Formula	Symmetry	Method	Remark	Result
triclinic In<sub>2</sub>AlGa<sub>3</sub>Sb<sub>6</sub>	P1	DFT (PBEsol)	-	unit cell volume 366.4 Å³; number of formula units Z 1; volume per atom 30.53 Å³
orthorhombic LiGaTe<sub>2</sub>	Pna2<sub>1</sub>	r²SCAN+rVV10	-	cell volume 473.4 Å³; number of formula units Z 4
Zr2CoPdSi2	C2/m	HSE06 hybrid DFT	-	volume of the conventional unit cell (Z = 2) 185.1 Å³
triclinic CaCdB<sub>2</sub>O<sub>5</sub>	P1	r2SCAN meta-GGA	-	volume of the unit cell 103.9 Å³; number of atoms in the cell 9
Rb2PbHf3O8	R3m	r2SCAN meta-GGA	-	cell volume V (hexagonal axes, 42 atoms) 737.1 Å³
tetragonal NaAgLi<sub>2</sub>S<sub>2</sub>	P-4m2	SevenNet-0 (machine-learned potential)	-	cell volume V (6 atoms) 114.9 Å³
orthorhombic Fe<sub>3</sub>O<sub>4</sub>	Imma	r²SCAN+U	-	unit cell volume (Z = 8) 609.3 Å³; volume per atom 10.88 Å³
tetragonal WGeO<sub>4</sub>	P-42<sub>1</sub>m	r2SCAN meta-GGA	-	cell volume V (12 atoms) 123.7 Å³; volume per atom 10.31 Å³
AuNiIn2	P3m1	DFT (PBEsol)	-	cell volume V 75.52 Å³; number of atoms in the cell 4
LuB3C3	P-62m	r2SCAN meta-GGA	-	unit cell volume (Z = 1) 76.44 Å³
monoclinic K<sub>3</sub>Ce<sub>2</sub>HoS<sub>6</sub>	C2/m	r²SCAN+rVV10	-	conventional cell volume 648.2 Å³; number of formula units Z 2
orthorhombic InNa<sub>3</sub>Se<sub>2</sub>	Pmmm	DFT-LDA	doubtful: the k-mesh, or the interpolation on it, may be too coarse	unit cell volume (6 atoms) 174.7 Å³
rhombohedral CrSi<sub>2</sub>N<sub>4</sub>	R3m	r2SCAN meta-GGA	-	volume of the unit cell (hexagonal axes, Z = 3) 210.8 Å³
cubic LiHfRhPb	F-43m	r2SCAN meta-GGA	-	conventional cell volume 273.7 Å³; number of formula units Z 4
LaScO2Te	I4mm	SCAN+rVV10	-	unit cell volume (Z = 2) 190.7 Å³
monoclinic GaAlB<sub>2</sub>P<sub>4</sub>	Pm	DFT-LDA	-	conventional cell volume (8 atoms) 123.3 Å³